compound; space group; functional; result
La₃CoIn; C2/m, No. 12; r2SCAN; "energy above the convex hull 93 meV/atom; cohesive energy 4.03 eV/atom; total DOS at the Fermi energy 0.75 per eV per atom; band-structure Sommerfeld coefficient γ_band 8.90 mJ/(mol K²); D_calc 6.51 g/cm³"
SrNi₂RhGa₄; R-3m, No. 166; r2SCAN; "energy above the convex hull 77 meV/atom; cohesive energy 3.98 eV/atom; total DOS at the Fermi energy 0.42 per eV per atom; band-structure Sommerfeld coefficient γ_band 7.92 mJ/(mol K²); D_calc 7.11 g/cm³"
Ti₆IrSn₂; P-62m, No. 189; r2SCAN; "energy above the convex hull 37 meV/atom; cohesive energy 5.12 eV/atom; total DOS at the Fermi energy 0.48 per eV per atom; band-structure Sommerfeld coefficient γ_band 10.26 mJ/(mol K²); D_calc 7.29 g/cm³; DFT+SOC formation energy -0.480 eV/atom"
CoPt₂; Cm, No. 8; r2SCAN; "energy above the convex hull 101 meV/atom; cohesive energy 5.41 eV/atom; total DOS at the Fermi energy 0.74 per eV per atom; band-structure Sommerfeld coefficient γ_band 5.25 mJ/(mol K²); D_calc 17.5 g/cm³; DFT+SOC formation energy -0.038 eV/atom"
Sc₈Mg; Fmmm, No. 69; r2SCAN; "energy above the convex hull 63 meV/atom; cohesive energy 3.72 eV/atom; total DOS at the Fermi energy 0.75 per eV per atom; band-structure Sommerfeld coefficient γ_band 15.93 mJ/(mol K²); D_calc 2.85 g/cm³"
Hf2Ni2Al; Cmmm; r2SCAN; "energy above the convex hull 76 meV/atom; cohesive energy 5.65 eV/atom; total DOS at the Fermi energy 0.62 per eV per atom; band-structure Sommerfeld coefficient γ_band 7.35 mJ/(mol K²); D_calc 10.35 g/cm³; DFT+SOC formation energy -0.534 eV/atom"
NaTl₃Sb₂Te₆; C2/m, No. 12; r2SCAN+rVV10; "energy above the convex hull 38 meV/atom; cohesive energy 2.72 eV/atom; total DOS at the Fermi energy 0.44 per eV per atom; band-structure Sommerfeld coefficient γ_band 12.5 mJ/(mol K²); D_calc 7.16 g/cm³; DFT+SOC formation energy -0.297 eV/atom"
NbFeRuSn; F-43m; r2SCAN; "energy above the convex hull 74 meV/atom; cohesive energy 5.34 eV/atom; total DOS at the Fermi energy 0.32 per eV per atom; band-structure Sommerfeld coefficient γ_band 3.08 mJ/(mol K²); D_calc 9.79 g/cm³; DFT+SOC formation energy -0.177 eV/atom"
Au4SnSb; F-43m; r2SCAN; "energy above the convex hull 148 meV/atom; cohesive energy 3.16 eV/atom; total DOS at the Fermi energy 0.29 per eV per atom; band-structure Sommerfeld coefficient γ_band 4.08 mJ/(mol K²); D_calc 13.64 g/cm³; DFT+SOC formation energy 0.099 eV/atom"
AuSn2Se; R-3m; r2SCAN+rVV10; "energy above the convex hull 69 meV/atom; cohesive energy 3.60 eV/atom; total DOS at the Fermi energy 0.42 per eV per atom; band-structure Sommerfeld coefficient γ_band 3.96 mJ/(mol K²); D_calc 8.94 g/cm³; DFT+SOC formation energy -0.235 eV/atom"
SrCu2GeSi; I4mm; r2SCAN; "energy above the convex hull 29 meV/atom; cohesive energy 4.02 eV/atom; total DOS at the Fermi energy 0.31 per eV per atom; band-structure Sommerfeld coefficient γ_band 3.60 mJ/(mol K²); D_calc 5.88 g/cm³"
MgPtIn₂; Cmcm, No. 63; r2SCAN; "energy above the convex hull 14 meV/atom; cohesive energy 3.59 eV/atom; total DOS at the Fermi energy 0.35 per eV per atom; band-structure Sommerfeld coefficient γ_band 3.28 mJ/(mol K²); D_calc 9.00 g/cm³; DFT+SOC formation energy -0.531 eV/atom"
Mg₂AgAl₃; P6₃/mmc, No. 194; r2SCAN; "energy above the convex hull 8 meV/atom; cohesive energy 2.93 eV/atom; total DOS at the Fermi energy 0.36 per eV per atom; band-structure Sommerfeld coefficient γ_band 5.04 mJ/(mol K²); D_calc 3.64 g/cm³"
La₃Pd₃Cu₂; Cmcm, No. 63; r2SCAN; "energy above the convex hull 41 meV/atom; cohesive energy 4.59 eV/atom; total DOS at the Fermi energy 0.54 per eV per atom; band-structure Sommerfeld coefficient γ_band 10.16 mJ/(mol K²); D_calc 7.99 g/cm³"
La₆Si₂SbTe₃; C2/m, No. 12; r2SCAN+rVV10; "energy above the convex hull 9 meV/atom; cohesive energy 5.27 eV/atom; total DOS at the Fermi energy 0.24 per eV per atom; band-structure Sommerfeld coefficient γ_band 6.7 mJ/(mol K²); D_calc 5.83 g/cm³; DFT+SOC formation energy -1.497 eV/atom"
La₆Mg₂CoNi; I4/m, No. 87; r2SCAN; "energy above the convex hull 80 meV/atom; cohesive energy 3.70 eV/atom; total DOS at the Fermi energy 1.25 per eV per atom; band-structure Sommerfeld coefficient γ_band 29.5 mJ/(mol K²); D_calc 5.15 g/cm³"
YCo₂As₂; I4/mmm, No. 139; r2SCAN; "energy above the convex hull 102 meV/atom; cohesive energy 4.57 eV/atom; total DOS at the Fermi energy 0.33 per eV per atom; band-structure Sommerfeld coefficient γ_band 3.85 mJ/(mol K²); D_calc 7.55 g/cm³"
YNi₄As; Cmmm, No. 65; r2SCAN; "energy above the convex hull 110 meV/atom; cohesive energy 4.76 eV/atom; total DOS at the Fermi energy 0.69 per eV per atom; band-structure Sommerfeld coefficient γ_band 9.66 mJ/(mol K²); D_calc 8.05 g/cm³"
Au₄GaSn₅; Immm, No. 71; r2SCAN; "energy above the convex hull 73 meV/atom; cohesive energy 3.35 eV/atom; total DOS at the Fermi energy 0.38 per eV per atom; band-structure Sommerfeld coefficient γ_band 9.0 mJ/(mol K²); D_calc 9.74 g/cm³; DFT+SOC formation energy -0.075 eV/atom"
Mn4Au2CN; P-3m1; r2SCAN; "energy above the convex hull 122 meV/atom; cohesive energy 4.30 eV/atom; total DOS at the Fermi energy 0.33 per eV per atom; band-structure Sommerfeld coefficient γ_band 6.16 mJ/(mol K²); D_calc 10.39 g/cm³; DFT+SOC formation energy -0.286 eV/atom"
Sc₄Ir₇Ga₆; Im-3m, No. 229; r2SCAN; "energy above the convex hull 13 meV/atom; cohesive energy 5.71 eV/atom; total DOS at the Fermi energy 0.36 per eV per atom; band-structure Sommerfeld coefficient γ_band 14.4 mJ/(mol K²); D_calc 11.92 g/cm³; DFT+SOC formation energy -0.817 eV/atom"
Ba₂AgO₂Cl₂; I4/mmm, No. 139; r2SCAN; "energy above the convex hull 0.0 meV/atom; cohesive energy 4.41 eV/atom; total DOS at the Fermi energy 0.10 per eV per atom; band-structure Sommerfeld coefficient γ_band 1.61 mJ/(mol K²); D_calc 5.37 g/cm³"
CsFe2Br8; C2/m; r2SCAN+U+rVV10; "energy above the convex hull 97 meV/atom; total DOS at the Fermi energy 0.12 per eV per atom; band-structure Sommerfeld coefficient γ_band 3.0 mJ/(mol K²); D_calc 3.78 g/cm³"
SrCo2Sb2; I4/mmm; r2SCAN; "energy above the convex hull 159 meV/atom; cohesive energy 3.61 eV/atom; total DOS at the Fermi energy 0.45 per eV per atom; band-structure Sommerfeld coefficient γ_band 5.25 mJ/(mol K²); D_calc 7.05 g/cm³; DFT+SOC formation energy -0.345 eV/atom"